{"compound": "Cd2HgS2Te", "space_group": "P3m1", "method": "Stillinger-Weber (force field)", "conventional cell volume (Z = 1) [Å³]": 164.8, "volume per atom [Å³]": 27.47}
{"compound": "Ti3MoNi2", "space_group": "P4/mmm, No. 123", "method": "DFT-HSE06", "conventional cell volume (Z = 1) [Å³]": 84.92}
{"compound": "testibiopalladite (PdSbTe)", "method": "DFT-PBE", "conventional cell volume (12 atoms) [Å³]": 292.8}
{"compound": "Si2O3S", "space_group": "C2", "method": "rev-vdW-DF2", "conventional cell volume [Å³]": 195.7, "number of formula units Z": 2}
{"compound": "CdScAsS", "space_group": "R3m, No. 160", "method": "PET-MAD-S 1.6 (machine-learned potential)", "conventional cell volume (hexagonal axes, Z = 3) [Å³]": 322.6}
{"compound": "CaPdZn4", "space_group": "F-43m, No. 216", "method": "DFT-r2SCAN", "conventional cell volume [Å³]": 379.9, "number of formula units Z": 4}
{"compound": "L12 Mg3In", "space_group": "Pm-3m", "method": "SCAN", "conventional cell volume [Å³]": 88.16, "number of formula units Z": 1}
{"compound": "Rh2ZnSi2", "space_group": "P4/mbm, No. 127", "method": "DFT-r2SCAN", "conventional cell volume [Å³]": 135.5, "number of atoms in the cell": 10}
{"compound": "CdCuO2", "space_group": "P-4m2, No. 115", "method": "RPBE", "conventional cell volume (4 atoms) [Å³]": 51.83, "volume per atom [Å³]": 12.96}
{"compound": "HfGeO4", "space_group": "I41/amd, No. 141", "method": "PET-OMAD-S (machine-learned potential)", "conventional cell volume [Å³]": 276.2, "number of formula units Z": 4}
{"compound": "Pd4Ag5", "space_group": "I4/mmm", "method": "DFT-r2SCAN", "conventional cell volume [Å³]": 290.3, "number of atoms in the cell": 18, "volume per atom [Å³]": 16.13}
{"compound": "GdVO4", "space_group": "I41/amd", "method": "SOGGA", "conventional cell volume (24 atoms) [Å³]": 324.0}